InNbO4 in P2/c, F on O's site, site 4g at 0.24 0.12 0.6, in the growth that favours it most by r2SCAN with HSE06 band edges (remark: further charges may be stable) → E_form at the VBM (q = +1) -3.16 eV, E_form at the VBM (q = 0) 0.72 eV
Na2TiO3 in C2/c, electrons by HSE06+SOC → Seebeck coefficient at 900 K and a carrier concentration of 1e+18 cm⁻³ -778 μV K⁻¹, Seebeck coefficient at 900 K and a carrier concentration of 1e+19 cm⁻³ -579 μV K⁻¹, Seebeck coefficient at 900 K and a carrier concentration of 1e+20 cm⁻³ -382 μV K⁻¹, Seebeck coefficient at 900 K and a carrier concentration of 1e+21 cm⁻³ -188 μV K⁻¹
trigonal Cd2HgCs3F9 in #164 by r2SCAN meta-GGA → computed lowest direct bandgap including spin-orbit interaction 3.08 eV
cubic ordered Sn0.5Si0.5F3 in #225, p-type transport by r2SCAN+SOC → (PF/τ)_max (300 K) 29 ×10¹⁰ W/(m K² s), (PF/τ)_max (600 K) 42 ×10¹⁰ W/(m K² s), (PF/τ)_max (900 K) 47 ×10¹⁰ W/(m K² s)